First-principles data

Formula	Space group	Case	Theory	Lowest zone-centre optic mode frequency (negative when imaginary) [1/cm]
NbNi2	Cmcm	(001) plane strained biaxially by -0.8%	SevenNet-0 (machine-learned potential)	94.90